[r2SCAN+rVV10 and r2SCAN] digallium pentatelluride (space group I4/m): wavenumber ν̃ of the most intense IR line = 101 cm⁻¹, IIR of the strongest band = 837 km/mol, IR intensity summed over all modes = 1794 km/mol, largest ωLO among the polar modes = 217 cm⁻¹
[r2SCAN meta-GGA] TaLaSe₃ (space group C2/m): 5d orbital population per La atom (occupied states) = 1.9, 4f orbital population per La atom (occupied states) = 0.2, EF-referenced center of mass of the occupied La 4f partial DOS = -2.21 eV, 5d orbital population per Ta atom (occupied states) = 3.9, EF-referenced center of mass of the occupied Ta 5d partial DOS = -2.60 eV, 4p orbital population per Se atom (occupied states) = 4.5